Computed values

## Hf3ZrS8 (space group R-3m), +2.4% uniaxial strain along [1-100]
GLLB-SC results
hole mass (harmonic mean over directions): 0.443 m_e

## monoclinic Y3RuGa3 (space group C2/m, monoclinic)
DFT (r2SCAN) results
interband ε2 (3 eV): 9.8
interband ε2 (5 eV): 8.6

## TlH2PO3 (space group Pna21)
DFT (r2SCAN) results
bulk modulus: 13 GPa

## tetragonal Y12AlSn3 (space group P4/mmm, tetragonal)
r²SCAN-L results
energy of formation: -0.3 eV per atom

## tetragonal La2Ir3PtGe4 (space group P-4m2, tetragonal)
DFT (r2SCAN) results
states at the Fermi level: 0.48 per eV per atom

## orthorhombic Ag2RhF5 (space group Cmcm, orthorhombic)
DFT (r2SCAN) results
remark: without LO-TO splitting
top optical phonon: 572 cm⁻¹

## tetragonal MnCrAsO6 (space group P42nm, tetragonal)
r²SCAN+U results
calculated least direct gap: 1.41 eV

## trigonal Na3Ca(BO3)2 (space group P-3m1, trigonal)
DFT (r2SCAN) results
magnetisation: 0.076 T
spin polarisation at Fermi level: -100 %

## (11-20) rhombohedral CoPt2Ni2 surface (space group R3m, rhombohedral), slab thickness = 5.3 Å
DFT-PBEsol results
mean distance to the nearest neighbour: 2.405 Å
distance between the film's outermost nuclei: 4.059 Å
shortest distance between two atoms: 2.315 Å

## Na6Ni3MnSb2O12 (space group P2)
r²SCAN+U results
volume: 11 Å³ per atom

## hexagonal CoPtCu6 (space group P-6m2, hexagonal)
EAM (force field) results
volume: 12 Å³ per atom

## (001) tetragonal MgBeSn2As4 surface (space group I-4, tetragonal), outermost layer a half layer of As, subsurface BeSn and, on the other side, outermost layer a half layer of As, subsurface MgSn
r²SCAN+rVV10 results
mean surface energy: 0.93 J/m²
filled surface states above valence top: 0.11 eV
empty surface states below conduction bottom: 0.27 eV
mean tensile surface stress averaged over directions: 0.9 N/m

## hexagonal LuMn6Ge6 (space group P6/mmm, hexagonal)
DFT (r2SCAN) results
elastic constant (C11): 274 GPa
elastic constant (C12): 65.7 GPa
elastic constant (C13): 59.1 GPa
elastic constant (C33): 322 GPa
elastic constant (C44): 85.3 GPa

## alpha-Sr2VO4
r²SCAN+U results
mean spins with what they induce (V): 1 μB

## monoclinic Al16Si2B6O37 (space group C2/m, monoclinic)
DFT (r2SCAN) results
bulk modulus: 169 GPa

## tetragonal Ni2HfGe2 (space group I4/mmm, tetragonal)
SevenNet-l3i5 (machine-learned potential) results
elastic constant C44: 32.48 GPa
Poisson's ratio (Hill average): 0.422
longitudinal speed of sound in a polycrystal: 4.452 km/s
transverse speed of sound in a polycrystal: 1.633 km/s
elastic Debye temperature: 224.0 K

## monoclinic FrMnTe2 (space group C2/c, monoclinic)
hybrid DFT (HSE06) results
calculated gap of one spin: 2.74 eV

## I4/mmm Y2BiO2(101) deposited on P-3m1 MgAl2C2(0001)
r²SCAN+rVV10 results
shortest distance across: 1.86 Å
interface dipole: -0.92 eV

## YMg4Au (space group P-62m)
DFT (r2SCAN) results
plasma frequency: 3.51 eV
rms Fermi velocity: 4.18 ×10⁵ m/s
resistivity times mean free path: 18.8 ×10⁻¹⁶ Ω m²
lowest plasma frequency: 2.92 eV
highest plasma frequency: 4.46 eV
resistivity times mean free path along best axis: 11.9 ×10⁻¹⁶ Ω m²

## tetragonal Cs2VCl6 (space group I4/mmm, tetragonal)
r²SCAN+U+rVV10 results
magnetisation: 0.045 T

## orthorhombic potassium zirconate (space group Pnma, orthorhombic)
DFT (r2SCAN) results
quadrupole coupling size (Zr): 33.3 MHz
highest NQR line (Zr): 8.92 MHz

## cubic FeRuRhSi (space group F-43m, cubic)
DFT (r2SCAN) results
unscreened plasma energy of free electrons: 4.24 eV
lowest plasmon: 20.38 eV
sunlight absorbed by an opaque piece: 49 %
daylight through a 10 nm film: 16 %
mean interband ε2 from 800 to 2500 nm: 13

## Ti5Ta4Nb2 (space group P-1)
DFT (r2SCAN) results
nearest neighbours (Ti–Nb): 2.79 Å
nearest neighbours (Ti–Ti): 2.80 Å
nearest neighbours (Ta–Nb): 2.81 Å
nearest neighbours (Ta–Ta): 2.81 Å

## monoclinic CsCdNpI6 (space group C2, monoclinic)
r²SCAN+U results
other spins edge below the valence band top: 0.69 eV
other spins edge above the conduction band bottom: 0.14 eV

## orthorhombic Ba6Sr2MgCa3 (space group Imm2, orthorhombic), +1.5% [100] uniaxial strain
GAM results
lowest optical phonon at the zone centre (negative if imaginary): 20.30 cm⁻¹

## tetragonal ordered Mg0.5Hg0.5SiP2 (space group I-4, tetragonal)
hybrid DFT (HSE06) results
calculated least direct gap: 2.21 eV
density: 4.02 g/cm³
energy above competing phases: -5 meV/atom

## Cmcm Sr3Sn2O7(100) on P-4m2 InGaP2(001) [zincblende (100)]
r²SCAN+rVV10 with HSE06 band edges results
valence offset (film less substrate): -2.62 eV
conduction offset (film less substrate): -0.27 eV

## orthorhombic calcium metatantalate
DFT (r2SCAN) results
mean phonon frequency (Ca): 204 cm-1
mean phonon frequency (Ta): 179 cm-1
mean phonon frequency (O): 456 cm-1

## tetragonal MgPd6Sb (space group P4/mmm, tetragonal)
DFT (r2SCAN) results
volume: 16 Å³ per atom

## monoclinic PtP2S6 (space group C2, monoclinic)
r²SCAN+rVV10 results
calculated band gap: 1.3 eV

## tetragonal HfZrAg (space group I4mm, tetragonal)
PET-OMat-S (machine-learned potential) results
elastic constant C44: 61.13 GPa
Poisson's ratio (Hill average): 0.311
longitudinal speed of sound in a polycrystal: 4.005 km/s
transverse speed of sound in a polycrystal: 2.098 km/s
elastic Debye temperature: 252.7 K

## orthorhombic RbCeMgTe3 (space group Cmcm, orthorhombic)
r²SCAN+rVV10 results
net moment: 0.0 μB per atom